According to r2SCAN + SOC, B20 RhGe (space group P2_13) (remark: The undoped crystal's own electrons and holes change the coefficient by 10 μV/K or more up to 10²¹ per cm³ at 300 K, up to 10²¹ at 600 K and up to 10²¹ at 900 K, and the second set's often at heavier doping and lower temperature too. Those values hang on the overlap, and on giving electrons and holes the same relaxation time. HSE06 gives these bands no gap) has a undoped carriers of each sign (300 K) of 4.6e+20 per cm³, a undoped carriers of each sign (600 K) of 5.9e+20 per cm³ and a undoped carriers of each sign (900 K) of 8e+20 per cm³.
At the r2SCAN with HSE06 band edges level, the interface between largely disordered HfOs and a-Al2O3 (remark: a learned potential made the glass; doubtful) shows a hole barrier of 4.495 eV.